Simulation summary

Ta2SrBaO7 in Immm (evaluated at temperature T = 600 K) was studied in r2SCAN meta-GGA, where its median mean free path of heat-carrying phonons equals 5.1 nm, its median speed of heat-carrying phonons equals 2.6 km/s and its median lifetime of heat-carrying phonons equals 1.9 ps.
Within r2SCAN meta-GGA, CeBaN2 in P63/mmc (evaluated at temperature T = 300 K) is found to have a median mean free path of heat-carrying phonons of 7.0 nm, a median speed of heat-carrying phonons of 2.3 km/s and a median lifetime of heat-carrying phonons of 3.6 ps.